We ran r²SCAN on hexagonal Mn3Mo2Ni (#194) and found that its logarithmic derivative of the magnetic moment with respect to volume is 1.60 and its bulk modulus under hydrostatic loading is 155 GPa.
We ran vdW-DF-cx on a freestanding sheet of GeSeTe (+0.5% equibiaxial in-plane strain) (remark: without LO-TO splitting) and found that its top zone-centre optical mode is 245 cm⁻¹.
When a neutral vacancy on the I sublattice (V_I) (next to 1 In and 5 Tl) in monoclinic I5In2Tl3 (#12) (calculated in a cell of 30 atoms) is calculated with r²SCAN, the average outward displacement of the defect's nearest neighbors is -0.145 Å and the maximum host-atom displacement is 0.285 Å.
We ran GW (G0W0 from r²SCAN) on wurtzite CdS (P63mc) and found that its calculated minimum direct band gap is 2.48 eV, its Z factor at the valence band edge is 0.77, its quasiparticle renormalization factor Z at the CBM is 0.81, its calculated band-gap energy (incl. SOC) is 2.47 eV and its calculated minimum vertical band gap in the presence of SOC is 2.47 eV. Experimentally, it has a band gap of 2.42 eV (bulk).
We ran r²SCAN on LaNiPdGe2 (I-4m2) and found that its free-carrier plasma energy without interband screening is 4.69 eV, its lowest bare plasma energy over all polarisations is 4.18 eV, its position of the lowest plasmon resonance is 14.30 eV, its percentage of solar radiation absorbed by an opaque slab is 46 %, its visible light transmittance of a 10 nm film is 34 % and its width of the hyperbolic frequency range is 0.00 eV.
When orthorhombic Ca2Se3Sn (#71) is calculated with r²SCAN+rVV10, the bulk elastic modulus is 54 GPa.
We ran r²SCAN+rVV10 with HSE06 band edges on a substitutional P impurity at the Se site (P_Se) in monoclinic GaSe (#12) (lattice site 4i, frac. coords [0.34, 0, 0.32]) and found that its number of unpaired electrons in the 0 charge state is 1 and its number of unpaired electrons in the -1 charge state is 0.00.
When C9H9ClO3 (P21) is calculated with r²SCAN+rVV10, the ratio of bulk modulus to shear modulus is 2.56, the speed of sound (longitudinal) is 3.43 km s⁻¹, the shear sound velocity is 1.74 km s⁻¹, the mean sound velocity v_m is 1.95 km s⁻¹, the Debye temperature θ_D is 272 K and the κ_ph,min is 0.84 W/m·K.